Computed values

CoSm₂BaO₅ [Immm] by DFT-HSE06 → volume of the conventional unit cell (Z = 2) 260.1 Å³
dititanium oxide (Ti₂O) [P4₂/mnm] by DFT-r2SCAN → unit cell volume 73.32 Å³, number of formula units Z 2
BaSrBiTaO6 [Cm] by SCAN+rVV10 → conventional cell volume (20 atoms) 303.4 Å³
Ni₄YB [P6/mmm] by DFT-r2SCAN → unit cell volume 145.8 Å³, number of atoms in the cell 12
Al3NbV2O12 [C2/m] by DFT-r2SCAN → cell volume V 793.4 Å³, number of formula units Z 4
Si₃C [R3m] by DFT-PBEsol → unit-cell volume (hexagonal axes) 170.5 Å³, number of formula units Z 3, volume per atom 14.21 Å³
Th2S3-type titanium(III) oxide by DFT-PBE → unit cell volume (20 atoms) 185.6 Å³
Li₃Mn₂P₃O₁₂ [Pna2₁] by r²SCAN+U → volume of the unit cell (Z = 4) 898.4 Å³
Bi₃Sr₂Ba₃ [P-4m2] by MACE-MPA-0 (machine-learned potential) → unit cell volume (Z = 1) 348.4 Å³
AlTiY₂O₆ [P4/mmm] by DFT-r2SCAN → volume of the unit cell 108.0 Å³, number of atoms in the cell 10
lanthanum sulfide iodide (LaSI) [R-3m] by optB86b-vdW → unit-cell volume (hexagonal axes, Z = 6) 625.9 Å³
Mo3VS2Se6 [Pm] by DFT (LDA) → volume of the conventional unit cell 224.2 Å³, number of atoms in the cell 12
Mn₂Ta [P6₃/mmc] by DFT-PBEsol → cell volume (Z = 4) 152.1 Å³
NaK₂AsCl₆ [Fm-3m] by DFT-r2SCAN → unit cell volume (Z = 4) 1091 Å³, volume per atom 27.27 Å³
D022 Ni₃Mo by EAM (force field) → volume of the conventional unit cell 94.96 Å³, number of formula units Z 2, volume per atom 11.87 Å³
vanadium antimonate (VSbO₄) [Pnna] by DFT-r2SCAN → unit cell volume (24 atoms) 299.8 Å³, volume per atom 12.49 Å³